Computed values

rVV10 predicts that KAg2YCl6 (R-3) has an enthalpy of formation of -1.66 eV atom⁻¹.

HSE06+D3 predicts that ordered AlSb0.5P0.5 (I-42d, #122) has an enthalpy of formation of -0.40 eV atom⁻¹.